DFT results

## trigonal WMoCAl (P3m1, #156)
DFT-r2SCAN results
calculated E_gap: 0.00 eV

## orthorhombic LiClO4 (Pmn2_1, #31)
r2SCAN+rVV10 results
calculated density: 2.57 g/cm3
energy above the convex hull of competing phases: 66 meV/atom
atomisation energy per atom: 3.07 eV per atom
observed: LiClO4 (orthorhombic, Pnma): density 2.428 g/cm³

## orthorhombic HgB2O3F2 (Cmc2_1, #36)
r2SCAN+rVV10 results
incompressibility: 28 GPa

## hexagonal radium strontium bromide Ra2SrBr6 (P-6, #174)
TASK results
excess of the minimum direct energy gap over Eg (DFT, TASK functional): 0.00 eV

## trigonal calcium silver tin telluride Ca2Ag2Sn2Te5 (P-3m1, #164)
DFT-HSE06 results
calculated Eg (direct): 1.07 eV

## tetragonal potassium tungsten oxide K3W4O12 (P4/mmm, #123)
DFT-PBEsol results
thermal pressure coefficient at room temperature (PBEsol): 3.11 MPa/K

## monoclinic KCO2(NO3) (Cm, #8)
DFT-r2SCAN results
magnetic moment: 0.00 Bohr magnetons per atom

## orthorhombic erbium chloride ErCl3 (Cmcm, #63)
DFT-HSE06 results
remark: 4f levels left out
calculated Eg (direct): 5.11 eV

## rhombohedral thallium bismuth copper selenide TlBi2CuSe4 (R3m, #160), element: Cu, temperature: 600, vacancies: 0
PET-MAD, by classical dynamics results
Arrhenius activation energy of Cu diffusivity in the defect-free lattice from MD with a universal interatomic potential: 0.28 eV

## α-GeTe, (11-20) biaxial strain, ε = +3%
DFT-PBEsol results
lowest zone-center optical phonon frequency (negative if imaginary): 78.86 cm⁻¹

## hcp Cd (P63/mmc)
DFT-PBEsol results
calculated density: 8.784 g/cm3
mean NN distance: 2.931 angstrom
unit cell dimension a: 2.931 angstrom
c: 5.714 angstrom
average distance from the Cd site to its 12 nearest neighbors: 3.126 angstrom
observed: density 8.65 g/cm³ (distorted hexagonal), a = 2.98, c = 5.62 Å (hcp, 298 K)

## Ti2O3(OH)2·2H2O (C2/m)
the Bethe-Salpeter equation (on r2SCAN's bands) results
lowest singlet exciton binding energy from the Bethe–Salpeter equation: 1.269 eV
energy offset ΔE of the lowest optically bright exciton from the lowest singlet state: 191 meV
energy spacing from the lowest singlet exciton (S1) to the first nondark one: 0.000 meV
total oscillator strength f_tot of the first bright exciton: 3.10 per nm³
oscillator strength f of the lowest-energy bright exciton, maximized over light polarization: 9.3 per nm³
singlet–triplet energy gap ΔEST: 28.0 meV